DFT results

Cs2SF6 (Pc); r2SCAN meta-GGA; density 3.55 g/cm³; energy above competing phases 23 meV/atom; cohesive energy 3.34 eV/atom
K2InBr3 (Immm); vdW-DF-cx; density 3.37 g/cm³; energy above competing phases 19 meV/atom
Na2AuSn3 (P6_3/mmc); GGA-PBEsol; density 6.58 g/cm³; states at Fermi level 0.21 per eV per atom
Rh2InGe (Pmmn); GGA-PBEsol; density 9.66 g/cm³; states at Fermi level 0.37 per eV per atom
Cs3CrO4F (I4/mcm); r2SCAN meta-GGA; density 4.49 g/cm³; energy above competing phases -7 meV/atom; cohesive energy 4.30 eV/atom
KBaVO4 (Pnma); r2SCAN meta-GGA; density 4.07 g/cm³; energy above competing phases -27 meV/atom; cohesive energy 5.58 eV/atom
Mn5AlTe8 (P3m1); r2SCAN+rVV10; density 5.87 g/cm³; energy above competing phases 31 meV/atom; cohesive energy 3.41 eV/atom
BaPbCl4 (P4/mmm); r2SCAN meta-GGA; density 4.38 g/cm³; cohesive energy 3.83 eV/atom